Ba2In intermetallic [I4/mmm, no. 139] was studied in DFT-r2SCAN, where its hull distance equals 25 meV atom⁻¹, its cohesive energy equals 2.57 eV atom⁻¹, its electronic DOS g(EF) equals 0.52 per eV per atom, its bare Sommerfeld coefficient equals 3.69 mJ/(mol K²) and its mass density equals 4.42 g cm⁻³.
Within DFT-PBEsol, the palladium platinum sulfide PdPtS2 [Pmmm, no. 47] is found to have a lowest ω_opt(Γ) (< 0 if imaginary) of 110.7 cm^-1, a linear CTE α_avg (300 K) of 3.748 ×10⁻⁶ K⁻¹, a Grüneisen constant γ at room temperature of 0.686, a Cp (300 K) of 87.00 J/(mol K) and an entropy (298.15 K) of 112.20 J/(mol K).
Be3 O5 Si1 [P-1, no. 2] was studied in harmonic phonons in HSE06 (as a correction to r²SCAN's), where its upper edge divided by lower edge of the lowest-frequency gap in the HSE06 phonon spectrum (set to 1 without a gap) equals 1, its HSE06 zero-point energy equals 111.9 meV atom⁻¹, its HSE06 vibrational entropy S_vib at 298 K equals 85.5 J/(mol K) and its CV (298 K, harmonic, HSE06) equals 121.5 J/(mol K).
Within PBEsol+DMFT, TiAl3Co2Cu4 intermetallic [Amm2, no. 38] is found to have a coefficient of the T-linear term in the electronic heat capacity of 19.82 mJ/(mol K²).